Simulation summary

monoclinic ordered Sn0.2Ge0.8Te (Cm) was studied in PBEsol, where its unit cell volume (20 atoms) equals 541.4 Å³.

triclinic NiSn2 intermetallic (P-1) was studied in r²SCAN, where its unit cell volume (6 atoms) equals 122.0 Å³.

Within LDA, orthorhombic ordered Mg0.5Zn0.5S (Pna21) is found to have a unit cell volume of 324.4 Å³, a number of atoms in the cell of 16 and a volume per atom of 20.28 Å³.

tetragonal ordered In0.2Al0.8As (I-4m2) was studied in r2SCAN+rVV10, where its unit cell volume (20 atoms) equals 474.2 Å³.

cubic zirconium monocarbide was studied in MACE-MPA-0 (machine-learned potential), where its unit cell volume (Z = 4) equals 105.8 Å³ and its volume per atom equals 13.22 Å³.

trigonal Nb2Ir3Ru3 intermetallic (P-3m1) was studied in HSE06, where its unit cell volume equals 230.9 Å³, its number of atoms in the cell equals 16 and its volume per atom equals 14.43 Å³.

hexagonal lanthanum titanium germanide (LaTiGe3) (P63/mmc) was studied in r²SCAN, where its unit cell volume equals 204.2 Å³ and its number of atoms in the cell equals 10.

orthorhombic Ga3AlNP3 (Pmm2) was studied in GFN1-xTB (tight binding), where its unit cell volume (8 atoms) equals 158.0 Å³ and its volume per atom equals 19.75 Å³.

Within PBEsol, tetragonal zirconium tantalum silicide (ZrTaSi2) (P4/mmm) is found to have a unit cell volume (4 atoms) of 70.76 Å³.

Within r2SCAN+rVV10, cubic lithium gold titanium telluride (LiAu3TiTe4) (P-43m) is found to have a unit cell volume of 249.8 Å³, a number of formula units Z of 1 and a volume per atom of 27.75 Å³.

Within PET-MAD-S 1.6 (machine-learned potential), orthorhombic cesium rubidium silver fluoride (CsRb2AgF4) (Imm2) is found to have a unit cell volume (16 atoms) of 349.8 Å³ and a volume per atom of 21.87 Å³.

orthorhombic TaRh2 intermetallic (Pnma) was studied in r²SCAN, where its unit cell volume (12 atoms) equals 180.7 Å³.